Computed values

* (211)-oriented cubic Cr1 La1 O3 surface (Pm-3m, No. 221), terminated by half a plane of O, with LaCrO beneath, from the bulk band edges: HSE06 surface ionization energy 6.03 eV
* Ga1 In1 Te2, 2D slab: HSE06 ionization energy 5.74 eV
* (111)-oriented triclinic O12 Y4 Zr3 surface (P-1, No. 2): r2SCAN+rVV10 surface ionization energy 6.38 eV
* (010)-oriented monoclinic C12H8MnN4S2 surface (C2/c, No. 15), terminated by 4 H (out of MnH4S2), with 2 C, 2 C, 2 C, 2 C, 2 H, C2N2, 2 H, MnS2 (out of MnH4S2) and 2 C beneath, from the bulk band edges: r2SCAN+rVV10 surface ionization energy 2.83 eV
* (100)-oriented tetragonal Ag1 Ga1 Mg2 Se4 surface (I-42m, No. 121), 14.9 Å film: r²SCAN surface ionization energy 6.12 eV
* Pb3Se2Te (P-3m1), (11-20) surface, 8.8 Å film: vdW-DF3-opt2 surface ionization energy 4.95 eV
* (111)-oriented orthorhombic Ga1 S6 Y3 surface (Cmc2_1, No. 36), GaS-terminated, with S beneath, from the bulk band edges: HSE06 surface ionization energy 6.26 eV
* (110)-oriented orthorhombic O6 V2 Zn1 surface (Amm2, No. 38), 5.6 Å film: HISS surface ionization energy 9.41 eV
* (10-2)-oriented monoclinic As1 Bi1 Te3 surface (P2_1/m, No. 11), Te-terminated, with BiTe, As and Te beneath, from the bulk band edges: r2SCAN+rVV10 surface ionization energy 5.23 eV
* monoclinic S1 Se2 Te1 Zr2 (Cm, No. 8), 2D slab, 2 layers: r2SCAN+D3(BJ) (remark: doubtful) surface ionization energy 5.26 eV
* BaAu2P4 (Fddd), (012) surface, ending in Au over P, from the bulk band edges: HSE06 surface ionization energy 4.57 eV
* (010)-oriented orthorhombic Be1 F4 K2 surface (Pnma, No. 62), F-terminated, with K2BeF2 beneath, from the bulk band edges: HSE06 surface ionization energy 9.47 eV
* (101)-oriented tetragonal Ag2 Ga1 In1 S4 surface (I-4, No. 82), S-terminated, with In beneath, from the bulk band edges: r²SCAN surface ionization energy 6.02 eV
* BaCoS2 (P-1), (001) surface, ending in BaCoS2 over BaCoS2, pattern: 2 of 2 that end so, from the bulk band edges: r²SCAN surface ionization energy 4.14 eV
* (100)-oriented orthorhombic Al1 O4 V1 surface (C222_1, No. 20), Al-terminated, with 2 O beneath, from the bulk band edges: r²SCAN surface ionization energy 8.41 eV
* (100)-oriented monoclinic Cu2 S2 Se2 Si1 Zn1 surface (C2, No. 5): r2SCAN+rVV10 surface ionization energy 4.90 eV
* (0001)-oriented hexagonal Se1 Tl2 surface (P6_3/mmc, No. 194): r2SCAN+rVV10 surface ionization energy 4.18 eV
* orthorhombic S1 Sn1 (Cmc2_1, No. 36), 2D slab, 3 layers: r²SCAN surface ionization energy 4.80 eV; vs measured: S1 Sn1 (Pnma): surface ionisation energy 4.71 eV (single crystal, 300 K, XPS)
* (100)-oriented orthorhombic Cd1 F16 Mg3 V4 surface (Cmm2, No. 35): r2SCAN+U surface ionization energy 4.38 eV
* (11-1)-oriented monoclinic Cu2 O4 Sc1 surface (C2/c, No. 15), O-terminated, with O and 3 Cu beneath, from the bulk band edges: r²SCAN surface ionization energy 6.93 eV
* Ga3 In3 Se4 Te2, 2D slab: PBE0@PBE (remark: doubtful) ionization energy 6.28 eV
* (11-1)-oriented monoclinic Ba2 Mo1 O6 Sr1 surface (C2/m, No. 12), O-terminated, with SrMoO2 beneath, from the bulk band edges: HSE06 surface ionization energy 6.15 eV
* ScTlGeCl6 (P312), (11-20) surface, 10.0 Å film: HSE06 surface ionization energy 7.29 eV
* (10-14)-oriented rhombohedral C1 Cd1 N2 surface (R-3m, No. 166), N-terminated, with CdC beneath, from the bulk band edges: HSE06 surface ionization energy 6.07 eV